## Ru₄Ag₂CuNi₅ in Cm, no. 8, Cm ordering, 33% unlike pairs
PBEsol+DMFT results
largest long-lived d-shell local moment in the paramagnetic state: 0.560 μB
maximum instantaneous local moment of a d shell: 1.637 μB
quasiparticle mass enhancement: 1.658

## CrGe2F6 in C2/c
r2SCAN+U+rVV10 results
remark: has imaginary modes; without LO-TO splitting
maximum zone-center phonon frequency (no LO-TO splitting): 528 1/cm

## Sc₂Mn₁₇ in P1, no. 1
r2SCAN meta-GGA results
first-neighbor distance r(Mn–Mn): 2.47 Å
Sc–Mn nearest-neighbor distance: 3.03 Å

## Li₈Mn₂Fe₂O₁₁ in P1, no. 1
r2SCAN+U results
n-type DOS effective mass: 10 m_0
N_c at 300 K: 8.1e+20 per cm³
energy difference from the first conduction band to the next with the same spin: 0.76 eV
hole effective mass: 17 m_0
hole density-of-states effective mass: 12 m_0
N_V (300 K): 1.1e+21 per cm³